Computed values

| formula | symmetry | functional | permittivity at 633 nm (ε1) | permittivity at 633 nm (ε2) |
|---|---|---|---|---|
| PdSe5V | No. 63 | r2SCAN+rVV10 | 1.5 | 15 |
| Ge3Sc | No. 221 | DFT-r2SCAN | -26 | 32 |
| In2Pt2Y | No. 129 | DFT-r2SCAN | -6.1 | 13 |
| AgAu6Ba2Si | No. 166 | DFT-r2SCAN | -4.1 | 12 |
| Ba2PdPt4Sn3 | No. 115 | DFT-r2SCAN | -2.2 | 15 |
| BaIn4Zn | No. 63 | DFT-r2SCAN | -18 | 21 |
| Mn4RuTa | No. 216 | DFT-r2SCAN | 6.8 | 35 |
| BaGeRhSn2 | No. 107 | DFT-r2SCAN | 0.07 | 15 |
| CoNbNiZn | No. 216 | DFT-r2SCAN | 2.5 | 35 |
| AlCaMg | No. 59 | DFT-r2SCAN | -17 | 16 |
| CeNi2Al5 | Immm | DFT-r2SCAN | 2.1 | 23 |
| Ge2IrSc3Zn3 | No. 189 | DFT-r2SCAN | 2.5 | 20 |
| AgCo4Zr | No. 216 | DFT-r2SCAN | -5.2 | 21 |
| PdPtRh2 | No. 99 | DFT-r2SCAN | -31 | 28 |
| Al4Ca3Pd4 | No. 71 | DFT-r2SCAN | -8.2 | 13 |
| Co2TiV | No. 123 | DFT-r2SCAN | 14 | 22 |
| YIrB4 | I4/mmm | DFT-r2SCAN | 13 | 13 |
| Ba2Ga3Pt4Sc | No. 115 | DFT-r2SCAN | -4.2 | 11 |
| BCa2Pd6 | No. 123 | DFT-r2SCAN | -0.86 | 21 |
| CoW2 | No. 140 | DFT-r2SCAN | 11 | 32 |
| BaNiRhSn2 | I-4m2 | DFT-r2SCAN | 0.30 | 14 |
| Au4Cu4Zn3 | No. 71 | DFT-r2SCAN | -16 | 5.7 |
| CuLaNi2 | No. 166 | DFT-r2SCAN | -2.5 | 18 |
| Ga2Pt5Sr | No. 71 | DFT-r2SCAN | 0.21 | 26 |
| IrNi2Pt2 | No. 166 | DFT-r2SCAN | -18 | 22 |
| SrNi2In9 | P6/mmm | DFT-r2SCAN | -16 | 25 |
| BaPt2Sn | Pmmn | DFT-r2SCAN | -2.0 | 12 |
| ZrCuAgIn | F-43m | DFT-r2SCAN | 0.93 | 15 |
| CoNi5Zn4 | No. 123 | DFT-r2SCAN | -10 | 17 |
| As2SbSn3 | No. 42 | r2SCAN+rVV10 | 1.4 | 36 |
| Au2In2Pd | No. 166 | DFT-r2SCAN | -6.6 | 15 |
| MgPd2Al | P4/mmm | DFT-r2SCAN | -9.0 | 3.6 |